When TiAg (space group Pmma) (-2.4% biaxial strain in the (010) plane) is calculated with r2SCAN, the first-shell Ag bond distance (max.) is 2.995 Å and the out-of-plane strain ε_⊥ for the (010) orientation is 3.086 %.